AgGaTe₁.₅S₀.₅ in I4̄2d, statistically disordered mixed crystal by DFT-HSE06 → calculated bandgap energy 1.35 eV
Rb2AuBi in Cmcm by DFT-PBEsol → Hill-averaged shear modulus G_H 5.86 GPa, Hill Young's modulus E_H 15.46 GPa, ν_VRH 0.320, longitudinal wave velocity of the polycrystalline aggregate 1.877 km s⁻¹, v_t (polycrystal) 0.967 km s⁻¹
SiO₂ in I4̄2d, B-on-Si substitution (BSi) by DFT-HSE06 (remark: further charges may be stable) → E(+/0) - E_VBM 0.12 eV, E_CBM - E(+/0) 7.59 eV, E(0/−) - E_VBM 2.07 eV, E_CBM - E(0/−) 5.63 eV
HgGeS in Pmmn, holes by r²SCAN+SOC (remark: The undoped crystal's own electrons and holes change the coefficient by 10 μV/K or more up to 10²⁰ per cm³ at 300 K, up to 10²⁰ at 600 K and up to 10²⁰ at 900 K, and the second set's often at heavier doping and lower temperature too. Those values, of which some even have their sign reversed, hang on the overlap, and on giving electrons and holes the same relaxation time. r2SCAN can close a real gap. HSE06 gives these bands no gap) → S at carrier concentration 1e+18 cm⁻³ and T = 900 K -23 uV/K, S at carrier concentration 1e+19 cm⁻³ and T = 900 K -21 uV/K, S at carrier concentration 1e+20 cm⁻³ and T = 900 K -3 uV/K, S at carrier concentration 1e+21 cm⁻³ and T = 900 K 52 uV/K
Hf₃TaC in Pm3̄m by SevenNet-l3i5 (machine-learned potential) → lowest zone-center optical phonon frequency (negative if imaginary) 54.00 cm^-1
Pd₆Au₃Sb in P2₁/m by DFT-r2SCAN → average QTAIM atomic volume of Pd 15.5 Å3, average QTAIM atomic volume of Au 17.8 Å3, average QTAIM atomic volume of Sb 16.7 Å3
Li3MgNi3RuO8 in P2 by r²SCAN+U → magnetic moment 0.00 Bohr magnetons per atom
Rb₃AuGe₄ in Pmmn, 300 K by DFT-r2SCAN → phononic part of the thermal conductivity for heat flow along the crystallographic a axis 0.43 W/(m·K), lattice thermal conductivity κ_l in the b direction 0.36 W/(m·K), lattice thermal conductivity κ_l in the c direction 0.82 W/(m·K)